Simulation summary

With HSE, we obtain for monoclinic NiRuGe2 (space group No. 11) a theoretical E_gap of 0.0 eV.
Calculations on hexagonal La3Rh2In4 (space group No. 174) with r²SCAN yield a plasma energy ħω_p of 2.72 eV, a vF,rms of 3.61 ×10⁵ m/s, an interconnect figure of merit ρλ of 25.7 ×10⁻¹⁶ Ω m², a plasma frequency along the direction where it is lowest of 2.04 eV, an ωp,max of 3.73 eV and a ρλ product along the best axis of 14.0 ×10⁻¹⁶ Ω m².
With r²SCAN, we obtain for CaNi5Sb3 (space group Cmcm) an intensity reflection coefficient at 450 nm of 39 %, an intensity reflection coefficient at 550 nm of 51 %, an intensity reflection coefficient at 633 nm of 58 % and an intensity reflection coefficient at 650 nm of 59 %.
With B3LYP, we obtain for KCu7P8N16 (space group I-4) (no spin) a crystal density of 4.81 g/cm3.
With r²SCAN+SOC, we obtain for MgTiAu4 (space group Cmmm) an enthalpy of formation of -0.5 eV/atom.
Calculations on a neutral Mo vacancy (site 1 of 2) in TaMo2ReSe8 (space group Pmm2) (24-atom cell, from the pure elements) with PET-OMat-S (machine-learned potential) (remark: doubtful: it includes the strain energy of another functional's geometry) yield a defect formation energy of 3.9 eV.
With r²SCAN, we obtain for Ba2La3Si7 (space group P-62m) a G-modulus of 32.0 GPa, a Young's modulus of 81.2 GPa, a Poisson coefficient of 0.27, a crystal density of 4.72 g/cm3, a bulk modulus of 57.6 GPa and a universal anisotropy index (5G_V/GR + KV/KR − 6) of 0.23.
Calculations on hexagonal Ti4Mg3 (space group No. 191) with GGA-PBEsol yield a K0 of 79 GPa.
With r²SCAN + SOC, we obtain for monoclinic C3H2K2O5 (space group No. 14) a magnitude of the valence-band spin splitting of 0.00 meV, a valence-band spin-splitting coefficient α of 0.00 eV Å, a spin-splitting energy ΔE (CB) of 0.00 meV and a spin-splitting strength α in the conduction band of 0.00 eV Å.
With r²SCAN+rVV10, we obtain for monoclinic ordered Y3SiTe1.5Se0.5 (space group No. 12) a Fermi-level density of states g(EF) in the presence of SOC of 0.35 per eV per atom.
With EV93, we obtain for the tetragonal BaScZn2(110) surface (space group No. 123) (7.5 Å film) a theoretical E_gap of 0.0 eV.
With r²SCAN, we obtain for cadmium on the gallium site (Cd_{Ga}) in trigonal Ta10Ga6N (space group No. 162) (1 in 12) (remark: doubtful: the average over energy may be far from the value at the Fermi level itself, and can even change the other way) a N(E) within ~0.4 eV of EF of 0.407 states/eV per atom.
Calculations on YNiRhGe2 (space group I-4m2) with r²SCAN yield an electric field gradient Vzz at Y of -1.32 ×10²¹ V/m², an asymmetry parameter η of the Y EFG tensor of 0.00, an electric field gradient Vzz at Ni of -1.96 ×10²¹ V/m², an asymmetry parameter η of the Ni EFG tensor of 0.00, an absolute value of eQV_zz/h at the nickel nucleus of 7.67 MHz and a maximum nickel nuclear quadrupole resonance (NQR) frequency of 3.84 MHz.
With r²SCAN+rVV10 and r²SCAN, we obtain for monoclinic RbAuI3 (space group No. 12) a frequency of the most intense IR-active phonon of 71 cm-1, an infrared intensity IIR of the strongest IR-active phonon of 30.1 km/mol, a sum of infrared (IR) band intensities of 157 km/mol and a highest infrared-active longitudinal optical mode frequency of 195 cm-1.
With r²SCAN, we obtain for orthorhombic LaAlO3 (space group No. 74) (at 600 K) a frequency at 50% cumulative lattice thermal conductivity for 100 nm grains of 261 cm-1 and a frequency at 90% cumulative lattice thermal conductivity for 100 nm grains of 512 cm-1.
In the lab, As2S3 (amorphous) shows a refractive index of 2.38 (at 12000 nm). In the lab, As2S3 (orpiment, P21/c) shows a size of the birefringence of 0.62 (at 589 nm). With r²SCAN, of the electrons alone, at long wavelengths, we obtain for anorpiment (As2S3) an optical anisotropy Δn of 0.404 and a refractive index of 2.470.